Computed values

r²SCAN run on V6SiSb in Pm-3, cubic finished: unit-cell volume = 110.6 Å³, number of formula units Z = 1
r2SCAN+D3(BJ) run on HfTi2Se6 in P-31m finished: unit-cell volume (Z = 1) = 207.0 Å³
r²SCAN run on YHf2Au7 in P4/mmm, tetragonal finished: unit-cell volume = 190.3 Å³, number of atoms in the cell = 10, volume per atom = 19.03 Å³
r2SCAN+U run on Cu3NiO6 in P21/c finished: unit-cell volume = 196.4 Å³, number of formula units Z = 2, volume per atom = 9.820 Å³
r2SCAN+rVV10 run on AgLuS2 in P3m1, trigonal finished: unit-cell volume = 88.28 Å³, number of atoms in the cell = 4, volume per atom = 22.07 Å³
optB88-vdW run on C15 LaCo2 finished: unit-cell volume = 382.0 Å³, number of formula units Z = 8
PBEsol run on Mg4HfTiO8 in C2/m, monoclinic finished: unit-cell volume = 312.5 Å³, number of formula units Z = 2
r2SCAN-L run on MgY3C in Pm-3m, cubic finished: unit-cell volume (Z = 1) = 122.7 Å³, volume per atom = 24.53 Å³
r2SCAN+rVV10 run on BaAg2Bi2 in I4/mmm finished: unit-cell volume = 294.3 Å³, number of formula units Z = 2, volume per atom = 29.43 Å³
PBEsol run on Co2Al2Ge in P-3m1 finished: unit-cell volume = 65.90 Å³, number of formula units Z = 1
PBEsol run on monoclinic zirconium dioxide in P21/c, monoclinic finished: unit-cell volume = 139.6 Å³, number of atoms in the cell = 12
PBE run on CLYC (CLYC) finished: unit-cell volume (40 atoms) = 1195 Å³
r²SCAN run on Sr2AgP in R-3m, rhombohedral finished: unit-cell volume (hexagonal axes) = 396.6 Å³, number of formula units Z = 3
rev-vdW-DF2 run on Bi2In2GaSbSe9 in Cm, monoclinic finished: unit-cell volume = 799.7 Å³, number of atoms in the cell = 30, volume per atom = 26.66 Å³
PBE run on Fe4PtNi3 in P4/mmm, tetragonal finished: unit-cell volume (8 atoms) = 96.41 Å³
PBEsol run on LiCd2InTe3Se in Cm, monoclinic finished: unit-cell volume = 504.8 Å³, number of formula units Z = 2